Calculated properties

SiC (P6cc)
functional: r2SCAN, for one domain at 0 K
magnitude of d$_{33}$ along [001]: 1.0 pC/N